First-principles data

r²SCAN with HSE06 band edges run on O9 Pb3 Ti2 Zr1 [Cm], Al atom occupying a Ti lattice site (Al_{Ti}), 2a site at (0.31, 0, 0.82) finished: unpaired-spin count for q = +1 = 0.00, unpaired-spin count for q = 0 = 1, unpaired-spin count for q = -1 = 0.00
r²SCAN with HSE06 band edges run on Be1 Hg1 Se2 [Pna21], Hg vacancy defect (Vac_{Hg}) (remark: further charges may be stable) finished: unpaired-spin count for q = +2 = 0.00, unpaired-spin count for q = 0 = 0.00, unpaired-spin count for q = -1 = 1, unpaired-spin count for q = -2 = 0.00
r²SCAN with HSE06 band edges run on B5 I1 O9 Ra2 [Pnn2], F atom occupying an O lattice site (F_{O}), Wyckoff position 4c at (0.06, 0.28, 0.42) finished: unpaired-spin count for q = +1 = 0.00, unpaired-spin count for q = 0 = 1, unpaired-spin count for q = -1 = 0.00
r²SCAN with HSE06 band edges run on Ga3 In1 N4 [P3m1], N self-interstitial (N_{i}) finished: unpaired-spin count for q = +1 = 2, unpaired-spin count for q = 0 = 1
r²SCAN with HSE06 band edges run on Ba4 Ga2 O7 [P21/c], Ga vacancy defect (Vac_{Ga}), Wyckoff 4e, x = 0.07, y = 0.07, z = 0.2 finished: unpaired-spin count for q = +3 = 0.00, unpaired-spin count for q = +2 = 1, unpaired-spin count for q = +1 = 0.00, unpaired-spin count for q = 0 = 1, unpaired-spin count for q = -1 = 0.00, unpaired-spin count for q = -3 = 0.00
r²SCAN+rVV10 with HSE06 band edges run on Ga1 In7 P8 [F-43m], P antisite on the In site (P_{In}), 4a site at (0, 0, 0) (remark: further charges may be stable) finished: unpaired-spin count for q = +2 = 0.00, unpaired-spin count for q = +1 = 1, unpaired-spin count for q = 0 = 0.00
r²SCAN+rVV10 with HSE06 band edges run on NaBr·2H2O [P21/c], H vacancy defect (Vac_{H}), Wyckoff 4e, x = 0.37, y = 0.51, z = 0.24 finished: unpaired-spin count for q = +1 = 0.00, unpaired-spin count for q = 0 = 1, unpaired-spin count for q = -1 = 0.00
r²SCAN+rVV10 with HSE06 band edges run on In2 Mg2 Se5 [P-3m1], vanadium atom occupying a Mg lattice site finished: unpaired-spin count for q = +2 = 1, unpaired-spin count for q = +1 = 2, unpaired-spin count for q = 0 = 3
r²SCAN with HSE06 band edges run on YSi3N5 [P212121], C on N's site, site 4a at 0.23 0.15 0.98 finished: unpaired-spin count for q = +1 = 0.00, unpaired-spin count for q = 0 = 1, unpaired-spin count for q = -1 = 0.00
r²SCAN with HSE06 band edges run on Ca2Pt3O8 [R-3m], La on Ca's site (remark: further charges may be stable) finished: unpaired-spin count for q = +1 = 0.00, unpaired-spin count for q = 0 = 1
r²SCAN with HSE06 band edges run on La5 N1 O2 S4 [C2/m], C atom occupying an O lattice site (C_{O}), Wyckoff site 4i, x = 0.5, y = 0, z = 0.09 (remark: further charges may be stable) finished: unpaired-spin count for q = +3 = 1, unpaired-spin count for q = +2 = 0.00, unpaired-spin count for q = 0 = 0.00, unpaired-spin count for q = -1 = 1, unpaired-spin count for q = -2 = 0.00
r²SCAN with HSE06 band edges run on 6H-ZnS [P63mc], S on Zn's site, site 2a at 0 0 0 finished: unpaired-spin count for q = +2 = 0.00, unpaired-spin count for q = +1 = 1, unpaired-spin count for q = 0 = 0.00, unpaired-spin count for q = -1 = 1, unpaired-spin count for q = -2 = 0.00
r²SCAN with HSE06 band edges run on LiNbO3-type lithium metatantalate, O self-interstitial (O_{i}) finished: unpaired-spin count for q = +4 = 0.00, unpaired-spin count for q = +3 = 1, unpaired-spin count for q = +2 = 0.00, unpaired-spin count for q = +1 = 1, unpaired-spin count for q = 0 = 0.00, unpaired-spin count for q = -2 = 0.00
r²SCAN with HSE06 band edges run on defect chalcopyrite zinc selenogallate, Se antisite on the Zn site (Se_{Zn}) finished: unpaired-spin count for q = +2 = 0.00, unpaired-spin count for q = +1 = 1, unpaired-spin count for q = 0 = 0.00, unpaired-spin count for q = -1 = 1, unpaired-spin count for q = -2 = 0.00
r²SCAN with HSE06 band edges run on O5 Ta1 V1 [P21/c], vanadium vacancy defect (Va_{V}), Wyckoff 4e, x = 0.15, y = 0.74, z = 0.56 finished: unpaired-spin count for q = +2 = 1, unpaired-spin count for q = +1 = 0.00, unpaired-spin count for q = 0 = 1, unpaired-spin count for q = -1 = 2, unpaired-spin count for q = -5 = 0.00
r²SCAN with HSE06 band edges run on lithium niobite (LiNbO2), F atom occupying an O lattice site (F_{O}) (remark: further charges may be stable) finished: unpaired-spin count for q = +1 = 0.00, unpaired-spin count for q = 0 = 1, unpaired-spin count for q = -1 = 0.00
r²SCAN with HSE06 band edges run on aluminium nitride [P42/mnm], N antisite on the Al site (N_{Al}) finished: unpaired-spin count for q = +2 = 0.00, unpaired-spin count for q = +1 = 1, unpaired-spin count for q = 0 = 0.00, unpaired-spin count for q = -1 = 1, unpaired-spin count for q = -2 = 0.00, unpaired-spin count for q = -3 = 1
r²SCAN with HSE06 band edges run on Li2PdO2 [Immm], Pd on Li's site finished: unpaired-spin count for q = +1 = 0.00, unpaired-spin count for q = 0 = 1, unpaired-spin count for q = -1 = 0.00
r²SCAN with HSE06 band edges run on Cd1 Ge2 P4 Zn1 [I-4], Zn vacancy defect (Vac_{Zn}) (remark: further charges may be stable) finished: unpaired-spin count for q = +2 = 0.00, unpaired-spin count for q = +1 = 1, unpaired-spin count for q = 0 = 0.00, unpaired-spin count for q = -2 = 0.00
r²SCAN+rVV10 with HSE06 band edges run on Ca2 P2 Sr1 [P-3m1], Mn atom occupying a Ca lattice site (Mn_{Ca}) finished: unpaired-spin count for q = +2 = 3, unpaired-spin count for q = +1 = 4, unpaired-spin count for q = 0 = 5
r²SCAN with HSE06 band edges run on α-trisilicon tetranitride, N vacancy defect (Vac_{N}), 2a site at (0, 0, 0.29) finished: unpaired-spin count for q = +1 = 0.00, unpaired-spin count for q = 0 = 1, unpaired-spin count for q = -1 = 0.00, unpaired-spin count for q = -2 = 1, unpaired-spin count for q = -3 = 0.00
r²SCAN with HSE06 band edges run on barium zinc oxide [P3121], Li atom occupying a Zn lattice site (Li_{Zn}) finished: unpaired-spin count for q = +1 = 0.00, unpaired-spin count for q = 0 = 1, unpaired-spin count for q = -1 = 0.00
r²SCAN with HSE06 band edges run on orthorhombic zinc silicon nitride [Pna21], Zn antisite on the Si site (Zn_{Si}) (remark: further charges may be stable) finished: unpaired-spin count for q = +3 = 1, unpaired-spin count for q = +2 = 0.00, unpaired-spin count for q = 0 = 2, unpaired-spin count for q = -1 = 1, unpaired-spin count for q = -2 = 0.00
r²SCAN with HSE06 band edges run on Ag1 P1 Sr1 [P63/mmc], La atom occupying a Sr lattice site (La_{Sr}) finished: unpaired-spin count for q = +1 = 0.00, unpaired-spin count for q = 0 = 1